Calculated properties

When L12 Co3Ta (+2.4% biaxial strain in the (111) plane) is calculated with HISS+SOC, the lowest q = 0 optical phonon frequency ν_opt (minus sign if imaginary) is 166.1 cm-1.

When tetragonal AgCuHf (space group I4mm, tetragonal) is calculated with PBEsol, the lowest q = 0 optical phonon frequency ν_opt (minus sign if imaginary) is 130.0 cm-1.

When CuAu-ordered copper aluminium diselenide (+1.6% uniaxial strain along [110]) is calculated with r²SCAN+D3(BJ), the lowest q = 0 optical phonon frequency ν_opt (minus sign if imaginary) is 49.79 cm-1.

When orthorhombic In3SbTe2 (IST) (space group Immm, orthorhombic) is calculated with r2SCAN, the lowest q = 0 optical phonon frequency ν_opt (minus sign if imaginary) is 49.31 cm-1.